{"compound": "Ir2CuAl4", "space_group": "R-3m", "system": "+0.75% shear strain between [1-100] and [11-20]", "method": "PET-OMAD-S (machine-learned potential)", "lowest zone-center optical phonon frequency (negative if imaginary) [cm⁻¹]": 64.48}
{"compound": "monoclinic Sr₂Sb₂O₂S₃", "space_group": "C2/m, no. 12", "system": "+2.4% (001) biaxial strain, out-of-plane dimension fixed", "method": "DFT-r2SCAN", "lowest zone-center optical phonon frequency (negative if imaginary) [cm⁻¹]": -106.9, "⟨ε_∞⟩": 7.678, "orientationally averaged refractive index in the long-wavelength limit": 2.771}
{"compound": "trigonal Sn₂AgAu₂", "space_group": "P3m1, no. 156", "method": "DFT-PBEsol", "lowest zone-center optical phonon frequency (negative if imaginary) [cm⁻¹]": 37.51}
{"compound": "NbPd4", "space_group": "I4/m", "system": "-1.5% biaxial strain in the (001) plane, other dimensions held", "method": "DFT-r2SCAN", "lowest zone-center optical phonon frequency (negative if imaginary) [cm⁻¹]": 141.0}
{"compound": "Sc3MgO", "space_group": "Pm-3m", "method": "SevenNet-l3i5 (machine-learned potential)", "lowest zone-center optical phonon frequency (negative if imaginary) [cm⁻¹]": 82.90}
{"compound": "MgZr2Au3", "space_group": "P4/mmm", "system": "on the lattice of MgTi2Au3", "method": "SevenNet-l3i5 (machine-learned potential)", "remark": "doubtful: it relaxed to a cell whose proportions differ from the given one's by over 8%", "lowest zone-center optical phonon frequency (negative if imaginary) [cm⁻¹]": 62.89}
{"compound": "monoclinic LuAP", "space_group": "P2₁/m, no. 11", "method": "DFT-PBEsol", "lowest zone-center optical phonon frequency (negative if imaginary) [cm⁻¹]": 125.1, "⟨ε_∞⟩": 3.426, "orientationally averaged refractive index in the long-wavelength limit": 1.851, "measured": "LuAlO3 (Pnma): refractive index 1.94 (298 K, Ce-activated)"}
{"compound": "In2GaAuO6", "space_group": "P-1", "method": "MACE-MPA-0 (machine-learned potential)", "lowest zone-center optical phonon frequency (negative if imaginary) [cm⁻¹]": 61.49}